Calculated properties

ScAsO3 (space group R3m, rhombohedral) by G₀W₀@r2SCAN -> calculated direct–fundamental quasiparticle gap difference (G₀W₀, electron–hole interaction neglected) 0.32 eV